First-principles data

Bi12AlO20 (I23) by r2SCAN => principal EFG component Vzz at the Bi site -63.7 ×10²¹ V/m², asymmetry parameter of the electric field gradient at Bi 0.14, Bi NQCC (absolute value) 650 MHz, highest pure quadrupole resonance frequency of bismuth 108 MHz, principal EFG component Vzz at the Al site 0.00 ×10²¹ V/m²
titanium vanadium nitride (TiVN2) (P4/mmm, no. 123) by r2SCAN => intensity reflection coefficient at 450 nm 41 %, intensity reflection coefficient at 550 nm 60 %, intensity reflection coefficient at 633 nm 67 %, intensity reflection coefficient at 650 nm 68 %
intermetallic PrAuSn (P63mc, no. 186) by r2SCAN => compression modulus 80 GPa
chalcopyrite silver aluminum sulfide, Ag-site Pt (PtAg), 1 in 8 by HSE06 => theoretical energy of the lowest unoccupied state relative to the highest occupied state 1.484 eV, net μ_spin per cell 1 μ_B, maximum spin magnetic moment on a single atom 0.580 μ_B
zirconium vanadium phosphide (ZrVP) (P4/nmm, no. 129) by r2SCAN => V NQCC (absolute value) 2.37 MHz, highest pure quadrupole resonance frequency of vanadium 0.509 MHz, principal EFG component Vzz at the P site 0.73 ×10²¹ V/m², asymmetry parameter of the electric field gradient at P 0.00
Tl2ZrCl4Br2 (C2/m, no. 12), Br-site S (SBr), 1 in 8 by r²SCAN+rVV10 => net μ_spin per cell 1 μ_B, maximum spin magnetic moment on a single atom 0.594 μ_B
ThNi2(10-10) (P6/mmm)/GeSb2Te4(0001) (R-3m) interface by r²SCAN+rVV10 => shortest nearest-neighbor distance across the interface 2.52 Å, interface dipole potential -0.03 eV
CdZnTeSe (R3m, no. 160) by DD-r²SCANH with spin-orbit coupling => DD-r2SCANH minimum direct gap minus fundamental gap 0.00 eV